1. MgAg₂SnS₄ (No. 23): DFT-PBEsol cell volume per atom 22 A^3/atom
2. Ca₃YSc₈O₁₆ (No. 6): DFT-r2SCAN cell volume per atom 12 A^3/atom
3. Ca2AgAlTe4 (I-42m): PET-OMAD-S (machine-learned potential) cell volume per atom 36 A^3/atom
4. Ti3VFe4Sb4 (Pm): DFT-r2SCAN cell volume per atom 17 A^3/atom
5. Ba₂PtNi₃ (No. 166), -2% axial strain in the [0001] direction: PET-OMat-S (machine-learned potential) cell volume per atom 19 A^3/atom
6. KrF₂ (krypton(II) fluoride) (No. 225), pressurized to 4 GPa: PBEsol+D3(BJ) cell volume per atom 16 A^3/atom
7. AgAuSiSe₃ (No. 14): r²SCAN+rVV10 cell volume per atom 26 A^3/atom
8. ordered In₀.₅Al₀.₅BP₂ (No. 156), (0001) plane strained biaxially by -1.5%: DFT-r2SCAN cell volume per atom 17 A^3/atom